Calculated properties

Calculations on KSr2Ca3 (P4/mmm) with MS-PBEl yield a mean density of states in a window of roughly ±0.2 eV centred on E_F of 1.034 states/eV per atom.

With HSE06, we obtain for the (0 0 1) facet of Au8InSn2 (C2/m) (12.9 Å slab) a mean density of states in a window of roughly ±0.2 eV centred on E_F of 0.241 states/eV per atom.

With LDA, we obtain for a two-dimensional crystal of HfVS2Te2 (P2/m) (1 ML) a mean density of states in a window of roughly ±0.2 eV centred on E_F of 0.685 states/eV per atom, a spin polarization ratio near the Fermi energy of 58.70 % and a maximum site-projected spin moment of 1.047 μB.

With r2SCAN+SOC, we obtain for TaWNb2P4 (Fmm2) (on the lattice of TaWMo2P4) a mean density of states in a window of roughly ±0.2 eV centred on E_F of 0.276 states/eV per atom.

Calculations on B4AlN2As3 (R3m) with r2SCAN yield a mean density of states in a window of roughly ±0.2 eV centred on E_F of 0.039 states/eV per atom.

Calculations on WRu3 (I4/mmm) with optB86b-vdW yield a mean density of states in a window of roughly ±0.2 eV centred on E_F of 0.863 states/eV per atom and a Fermi velocity averaged over the Fermi surface of 4.888 10⁵ m/s.

With PBEsol, we obtain for Ti2Mo2C3 (R-3m) a mean density of states in a window of roughly ±0.2 eV centred on E_F of 0.505 states/eV per atom.

With BLYP, we obtain for face-centered cubic Pt ([001] axis strained uniaxially by -1.2%) a mean density of states in a window of roughly ±0.2 eV centred on E_F of 2.046 states/eV per atom, a Fermi velocity averaged over the Fermi surface of 3.726 10⁵ m/s, an energy relative to the unstrained structure of 0.551 meV/atom and an applied uniaxial stress (σ > 0 for tension) of -0.919 GPa.

Calculations on Mg3Zr (P4/mmm) with LDA yield a mean density of states in a window of roughly ±0.2 eV centred on E_F of 0.605 states/eV per atom and a Fermi velocity averaged over the Fermi surface of 4.836 10⁵ m/s.

Calculations on Sc2HfInC (P4/mmm) ([110] axis strained uniaxially by +0.5%) with r2SCAN yield a mean density of states in a window of roughly ±0.2 eV centred on E_F of 0.392 states/eV per atom, an energy relative to the unstrained structure of 0.309 meV/atom and an applied uniaxial stress (σ > 0 for tension) of 1.052 GPa.

With PBEsol+SOC, we obtain for ZnSn (P-6m2) a mean density of states in a window of roughly ±0.2 eV centred on E_F of 0.434 states/eV per atom and a Fermi velocity averaged over the Fermi surface of 13.13 10⁵ m/s.

Calculations on LiAg4Zn4 (I4/mmm) with r2SCAN yield a mean density of states in a window of roughly ±0.2 eV centred on E_F of 0.245 states/eV per atom, a Voigt–Reuss–Hill shear modulus of 28.30 GPa, a polycrystalline Young's modulus (Hill) of 76.84 GPa, an elastic stiffness constant C11 of 140.4 GPa, an elastic stiffness constant C12 of 41.19 GPa and an elastic stiffness constant C13 of 83.43 GPa.

With r2SCAN, we obtain for CrRu2Ga (Fm-3m) (lattice fixed to that of CrMn2Ga) (remark: doubtful) a mean density of states in a window of roughly ±0.2 eV centred on E_F of 1.216 states/eV per atom, a Fermi velocity averaged over the Fermi surface of 2.147 10⁵ m/s, a spin polarization ratio near the Fermi energy of 64.36 % and a maximum site-projected spin moment of 2.735 μB.

Calculations on the (1 0 0) facet of Mg5Sb (Cmmm) (8.9 Å slab) with PBEsol+D3(BJ) (remark: doubtful: the k-mesh, or the interpolation on it, may be too coarse) yield a mean density of states in a window of roughly ±0.2 eV centred on E_F of 0.432 states/eV per atom.

Calculations on fcc Pd (under biaxial strain of -1.6% in the (110) plane) with r2SCAN yield a mean density of states in a window of roughly ±0.2 eV centred on E_F of 2.068 states/eV per atom, a Fermi velocity averaged over the Fermi surface of 3.021 10⁵ m/s, a Drude plasma energy ħω_p averaged over directions of 7.478 eV, a (ρλ)_avg over directions of 4.303 10⁻¹⁶ Ω m², an energy relative to the unstrained structure of 4.830 meV/atom and an average in-plane stress (tensile positive) of -3.367 GPa. Experimentally, unstrained Pd (Fm-3m) has a plasma energy of 6.5 eV (crystalline, Drude fit).

With vdW-DF-cx, we obtain for PtNi6Cu (P4/mmm) a mean density of states in a window of roughly ±0.2 eV centred on E_F of 1.428 states/eV per atom, a spin polarization ratio near the Fermi energy of -67.73 % and a maximum site-projected spin moment of 0.585 μB.